Calculated properties

1. As3Ga5In3P5 (Pmm2, no. 25): MACE-MPA-0 (machine-learned potential) unit cell volume 384.1 Å³, number of formula units Z 1
2. NaS2Sc (I41/amd, no. 141): DFT-r2SCAN unit-cell volume 313.6 Å³, number of formula units Z 4, volume per atom 19.60 Å³
3. I6PbSrTl2 (C2/m, no. 12): DFT-r2SCAN cell volume V (20 atoms) 860.1 Å³
4. BKO4Si (Cm, no. 8): DFT-r2SCAN unit cell volume 329.8 Å³, number of formula units Z 4
5. Ni2Pd7Te (C2/m): DFT-r2SCAN unit-cell volume (20 atoms) 298.8 Å³, volume per atom 14.94 Å³
6. HgTe2Zn (P3m1, no. 156): Stillinger-Weber (force field) volume of the conventional unit cell (4 atoms) 123.5 Å³
7. rock-salt lanthanum arsenide (Fm-3m, no. 225): PET-OMAD-S (machine-learned potential) conventional cell volume (Z = 4) 231.2 Å³
8. C2LuMn2 (Fddd, no. 70): SG4 unit cell volume 435.5 Å³, number of formula units Z 8, volume per atom 10.89 Å³
9. AsGa2P (Pmn21, no. 31): DFT (LDA) unit cell volume 167.3 Å³, number of formula units Z 2
10. Ta2Tl (I4/mmm, no. 139): DFT-HSE06 unit cell volume 116.7 Å³, number of formula units Z 2
11. Cu2Sr2Zn (C2/m, no. 12): DFT-HSE06 cell volume V (Z = 2) 258.2 Å³
12. Si4TaTi2Zr (Pm, no. 6): DFT-PBE volume of the unit cell 125.4 Å³, number of atoms in the cell 8
13. Co2Pd13Ti5 (P4/m, no. 83): DFT-r2SCAN conventional cell volume 287.8 Å³, number of atoms in the cell 20
14. C10H3Br2Cl2IN2 (P1, no. 1): rVV10 volume of the unit cell 652.0 Å³, number of formula units Z 2
15. Zn3Se2Te (I-4m2): DFT-PBEsol cell volume V (12 atoms) 290.3 Å³, volume per atom 24.19 Å³
16. CsIr3Rb2S6 (Cm, no. 8): DFT-HSE06 unit cell volume 516.4 Å³, number of formula units Z 2